DFT results

BiSnTe2 (space group R-3m) | r²SCAN+rVV10 | volume of the conventional unit cell (hexagonal axes, 12 atoms) 384.1 Å³
LiMoSO (space group #160) | DFT (PBEsol) | volume of the conventional unit cell (hexagonal axes, 12 atoms) 141.2 Å³ | volume per atom 11.76 Å³
Rb2CaSn2Se4 (space group #12) | SevenNet-0 (machine-learned potential) | volume of the conventional unit cell (Z = 2) 597.6 Å³ | volume per atom 33.20 Å³
MoP2 (space group C2/m) | r²SCAN+SOC | volume of the conventional unit cell (Z = 4) 175.7 Å³ | volume per atom 14.64 Å³
C (space group Fd-3m) | PET-MAD-S 1.6 (machine-learned potential) | volume of the conventional unit cell (8 atoms) 44.98 Å³
PbSnO3 (space group #38) | DFT-LDA | volume of the conventional unit cell 132.7 Å³ | number of formula units Z 2
CsRbGeBr2Cl2 (space group #107) | DFT (r2SCAN) | volume of the conventional unit cell 506.9 Å³ | number of atoms in the cell 14
BaSrScTiO6 (space group #216) | MACE-MPA-0 (machine-learned potential) | volume of the conventional unit cell 541.9 Å³ | number of atoms in the cell 40 | volume per atom 13.55 Å³
Li2OsP2 (space group P4/mbm) | DFT (r2SCAN) | volume of the conventional unit cell 140.3 Å³ | number of formula units Z 2 | volume per atom 14.03 Å³
ZnCdTe2 (space group #160) | DFT (r2SCAN) | volume of the conventional unit cell (hexagonal axes) 381.9 Å³ | number of formula units Z 3
TlHgCl3 (space group Pnma) | DFT (PBEsol) | volume of the conventional unit cell 544.2 Å³ | number of atoms in the cell 20
SrBiPO6 (space group #149) | SevenNet-0 (machine-learned potential) | volume of the conventional unit cell 125.0 Å³ | number of formula units Z 1 | volume per atom 13.88 Å³